First-principles data

Cs4USe5 (I4, #79)
functional: r2SCAN+rVV10
vib. entropy (50 K): 123 J/(mol K)
vib. entropy (100 K): 250 J/(mol K)
vib. entropy (200 K): 407 J/(mol K)
vib. entropy (298 K): 503 J/(mol K)
vib. entropy (600 K): 676 J/(mol K)
vib. entropy (1000 K): 803 J/(mol K)

Tb3SbO7 (Cmcm, #63)
functional: r²SCAN
vib. entropy (50 K): 21 J/(mol K)
vib. entropy (100 K): 67 J/(mol K)
vib. entropy (200 K): 161 J/(mol K)
vib. entropy (298 K): 239 J/(mol K)
vib. entropy (600 K): 406 J/(mol K)
vib. entropy (1000 K): 540 J/(mol K)

Zr5CuSn3 (P6_3/mcm, #193)
functional: r²SCAN
vib. entropy (50 K): 36.9 J/(mol K)
vib. entropy (100 K): 119.7 J/(mol K)
vib. entropy (200 K): 248.4 J/(mol K)
vib. entropy (298 K): 332.1 J/(mol K)
vib. entropy (600 K): 485.1 J/(mol K)
vib. entropy (1000 K): 599.4 J/(mol K)

KZr2(AsO4)3 (R-3c)
functional: r²SCAN
vib. entropy (50 K): 45 J/(mol K)
vib. entropy (100 K): 124 J/(mol K)
vib. entropy (200 K): 275 J/(mol K)
vib. entropy (298 K): 396 J/(mol K)
vib. entropy (600 K): 657 J/(mol K)
vib. entropy (1000 K): 873 J/(mol K)

Cu2BeGeSe4 (I-42m, #121)
functional: r²SCAN
vib. entropy (50 K): 31.2 J/(mol K)
vib. entropy (100 K): 92.0 J/(mol K)
vib. entropy (200 K): 192.8 J/(mol K)
vib. entropy (298 K): 263.2 J/(mol K)
vib. entropy (600 K): 396.0 J/(mol K)
vib. entropy (1000 K): 496.8 J/(mol K)

ZrRhP (Pnma)
functional: r²SCAN
vib. entropy (50 K): 4.5 J/(mol K)
vib. entropy (100 K): 21.6 J/(mol K)
vib. entropy (200 K): 56.1 J/(mol K)
vib. entropy (298 K): 81.6 J/(mol K)
vib. entropy (600 K): 131.1 J/(mol K)
vib. entropy (1000 K): 168.6 J/(mol K)

phi-AgIn2 (I4/mcm)
functional: r²SCAN
vib. entropy (50 K): 36.3 J/(mol K)
vib. entropy (100 K): 76.8 J/(mol K)
vib. entropy (200 K): 125.1 J/(mol K)
vib. entropy (298 K): 154.5 J/(mol K)
vib. entropy (600 K): 206.4 J/(mol K)
vib. entropy (1000 K): 244.5 J/(mol K)

BaFe2(P2O7)2 (C2/c, #15)
functional: r2SCAN+U
vib. entropy (50 K): 29 J/(mol K)
vib. entropy (100 K): 94 J/(mol K)
vib. entropy (200 K): 235 J/(mol K)
vib. entropy (298 K): 355 J/(mol K)
vib. entropy (600 K): 634 J/(mol K)
vib. entropy (1000 K): 878 J/(mol K)

AgZnCr4S8 (F-43m, #216)
functional: r²SCAN
vib. entropy (50 K): 28 J/(mol K)
vib. entropy (100 K): 99 J/(mol K)
vib. entropy (200 K): 253 J/(mol K)
vib. entropy (298 K): 371 J/(mol K)
vib. entropy (600 K): 601 J/(mol K)
vib. entropy (1000 K): 776 J/(mol K)

MgAl2Se4 (R-3m, #166)
functional: r2SCAN+rVV10
vib. entropy (50 K): 23.1 J/(mol K)
vib. entropy (100 K): 72.1 J/(mol K)
vib. entropy (200 K): 156.1 J/(mol K)
vib. entropy (298 K): 216.3 J/(mol K)
vib. entropy (600 K): 331.8 J/(mol K)
vib. entropy (1000 K): 420.0 J/(mol K)

kotulskite (PdTe)
functional: r²SCAN
vib. entropy (50 K): 15.4 J/(mol K)
vib. entropy (100 K): 39.6 J/(mol K)
vib. entropy (200 K): 71.0 J/(mol K)
vib. entropy (298 K): 90.2 J/(mol K)
vib. entropy (600 K): 124.8 J/(mol K)
vib. entropy (1000 K): 150.2 J/(mol K)
measured: standard entropy = 21.42 cal/(mol K) (298.15 K, low-temperature calorimetry)

Li2C2 (Immm)
functional: r²SCAN
vib. entropy (50 K): 1.2 J/(mol K)
vib. entropy (100 K): 10.0 J/(mol K)
vib. entropy (200 K): 38.8 J/(mol K)
vib. entropy (298 K): 65.6 J/(mol K)
vib. entropy (600 K): 123.2 J/(mol K)
vib. entropy (1000 K): 170.0 J/(mol K)
measured: standard entropy = 58.6 J/(mol K) (298 K)

BaNiP2O7 (P-1, #2)
functional: r2SCAN+U
vib. entropy (50 K): 16 J/(mol K)
vib. entropy (100 K): 56 J/(mol K)
vib. entropy (200 K): 134 J/(mol K)
vib. entropy (298 K): 200 J/(mol K)
vib. entropy (600 K): 349 J/(mol K)
vib. entropy (1000 K): 476 J/(mol K)

AgScP2O7 (C2, #5)
functional: r²SCAN
vib. entropy (50 K): 21 J/(mol K)
vib. entropy (100 K): 59 J/(mol K)
vib. entropy (200 K): 136 J/(mol K)
vib. entropy (298 K): 201 J/(mol K)
vib. entropy (600 K): 351 J/(mol K)
vib. entropy (1000 K): 478 J/(mol K)

Zn2InCr3S8 (R-3m, #166)
functional: r²SCAN
vib. entropy (50 K): 24 J/(mol K)
vib. entropy (100 K): 95 J/(mol K)
vib. entropy (200 K): 246 J/(mol K)
vib. entropy (298 K): 363 J/(mol K)
vib. entropy (600 K): 592 J/(mol K)
vib. entropy (1000 K): 767 J/(mol K)

ScTaO4 (Pnc2, #30)
functional: r²SCAN
vib. entropy (50 K): 5.4 J/(mol K)
vib. entropy (100 K): 22.8 J/(mol K)
vib. entropy (200 K): 66.0 J/(mol K)
vib. entropy (298 K): 105.6 J/(mol K)
vib. entropy (600 K): 194.4 J/(mol K)
vib. entropy (1000 K): 267.0 J/(mol K)